Calculated properties

At the r2SCAN meta-GGA level, tetragonal BiSnPd5 (P4/mmm) shows a permittivity at 633 nm (ε1) of -13 and a permittivity at 633 nm (ε2) of 22.